Calculated properties

Compound  Space group  Method  Remark  Result
1T-chromium ditelluride  P3̄m1, no. 164  LDA  -  total spin moment per formula unit 2.42 μB
monoclinic dicobalt boride (Co₂B)  C2/m, no. 12  AM05  another spin order may be lower  total magnetic moment per formula unit 1.84 μB
orthorhombic copper(II) tantalate (CuTa₂O₆)  Immm, no. 71  r2SCAN+U  -  total spin moment per formula unit 0.00 μB
tetragonal Fe₈BaK₇Se₈S₈  P4̄m2, no. 115  r2SCAN+rVV10  -  magnetic moment 0.00 μB per formula unit
cubic molybdenum dioxide (MoO₂)  Fm3̄m, no. 225  LDA  -  magnetic moment 1.99 μB per formula unit
cubic SnAg₂Sc  Fm3̄m, no. 225  r2SCAN  -  total spin moment per formula unit 0.00 μB
orthorhombic Al₄CoNd  Pmma, no. 51  r2SCAN  4f moments left out  net moment 0.00 μB/formula unit
monoclinic WCrMnO₆  C2, no. 5  r2SCAN+U  -  net moment per formula unit 0.00 μB
Al2Te3  Cmc21  r2SCAN  -  total magnetic moment 0.00 μB/formula unit
monoclinic cadmium orthoborate (Cd₃(BO₃)₂)  C2/m, no. 12  r2SCAN  -  magnetic moment 0.00 μB/formula unit
rock-salt titanium monocarbide  -  PBEsol  -  net moment per formula unit 0.00 μB
rhombohedral Sn₁₈RuZr₃₀Si₅  R3̄m, no. 166  r2SCAN  -  magnetic moment 0.00 μB per formula unit
monoclinic GeAsSe  C2/m, no. 12  r2SCAN+rVV10  -  total magnetic moment 0.00 μB per formula unit
orthorhombic Ir₂CuCr₃Zr₆  Cmmm, no. 65  r2SCAN+rVV10  another spin order may be lower  magnetic moment 3.94 μB/formula unit
tetragonal Al₂EuTe₄  P4/nbm, no. 125  PBE+U  -  magnetic moment 7.0 μB/formula unit
orthorhombic Ga₇Ni₈Mn  Pmmm, no. 47  r2SCAN  the magnetic order is undecided  magnetic moment per formula unit 0.00 μB
tetragonal ZnCu₂Ni  P4/mmm, no. 123  OFR2  -  total spin moment per formula unit 0.00 μB
orthorhombic Hf₂NiYN₄  Cmcm, no. 63  r2SCAN  -  net moment per formula unit 0.00 μB
FePd  R-3m  LDA (VWN)  -  net moment per formula unit 3.11 μB
tetragonal Ga₃Fe₂Mn₄  I4/mmm, no. 139  r2SCAN  -  total spin moment per formula unit 0.00 μB
tetragonal Sn₂OBr₂·H₂O  P4₂, no. 77  r2SCAN+rVV10  -  magnetic moment per formula unit 0.00 μB
rhombohedral In₃Fe₃CoO₁₀  R3m, no. 160  r2SCAN+U  -  net moment per formula unit 0.00 μB
monoclinic Ga₅CuS₈  C2, no. 5  r2SCAN  -  total magnetic moment 0.00 μB per formula unit
tetragonal AlCr₆Si  P4/mmm, no. 123  r2SCAN  doubtful; another spin order may be lower  net moment per formula unit 5.00 μB
rhombohedral NiFe  R3̄m, no. 166  PBE  -  magnetic moment per formula unit 3.22 μB
orthorhombic CdSe₂O₅  Pbcn, no. 60  r2SCAN+rVV10  -  magnetic moment per formula unit 0.00 μB
cubic NdTlS₂  Fd3̄m, no. 227  r2SCAN  4f moments left out  net magnetic moment 0.00 μB per formula unit
NiGa2S4  C2/m  HSE12  -  total spin moment 0.00 μB/formula unit
monoclinic NiBiSr₃O₆  C2/c, no. 15  r2SCAN  another spin order may be lower  total magnetic moment 1.03 μB per formula unit
SmNiO3  R-3  r2SCAN+U  4f moments left out  total magnetic moment 1.0 μB/formula unit
monoclinic yttrium tungstate (Y₂W₃O₁₂)  C2/c, no. 15  r2SCAN0  -  net magnetic moment 0.00 μB per formula unit
tetragonal AlLa₃  I4/mmm, no. 139  PBE  -  total magnetic moment 0.00 μB per formula unit